First-principles data

[r2SCAN+U] CaTi2O4 (No. 88): average titanium spin moment with its induced spin polarisation included = 1 μ_B
[HSE06 + spin-orbit coupling] CsMgI3 (No. 194), n-type conduction: maximum power factor divided by relaxation time at room temperature = 5.3 ×10¹⁰ W/(m K² s), maximum power factor divided by relaxation time at 600 K = 15 ×10¹⁰ W/(m K² s), maximum power factor divided by relaxation time at 900 K = 25 ×10¹⁰ W/(m K² s)
[r2SCAN with HSE06 band edges] IrV3O9 (No. 15), W-on-vanadium substitution, site 8f at 0.12 0.1 0.18 (remark: further charges may be stable): transition level ε(+/0) measured from the VBM = 1.27 eV
[HSE] Li2RaSiS4 (I-42m): computed minimum vertical gap between the valence and conduction bands = 3.83 eV, computed band gap with SOC = 3.83 eV, computed smallest same-k valence-to-conduction gap with SOC = 3.83 eV
[r²SCAN] Ag2CdGeS4 (I-42m), (103) surface, ending in Ag over S, from the bulk band edges: VBM depth below vacuum = 5.8 eV
[r2SCAN+rVV10] C6H8MnO4S2 (No. 18): rms displacement of Mn along the a axis at 298 K = 0.137 Å, square root of the b-axis mean-square displacement of Mn at 298 K = 0.105 Å, rms displacement of Mn along c at 298 K = 0.115 Å, rms displacement of H along the a axis at 298 K = 0.225 Å, square root of the b-axis mean-square displacement of H at 298 K = 0.197 Å, rms displacement of H along c at 298 K = 0.198 Å
[r²SCAN] Ca2Pd5Sb2 (No. 123): reflectance at 450 nm = 48 %, reflectance at 550 nm = 55 %, reflectance at 633 nm = 53 %, reflectance at 650 nm = 53 %
[r²SCAN] CaFeBi2O6 (No. 146): net magnetic moment μ = 0.2 μB per atom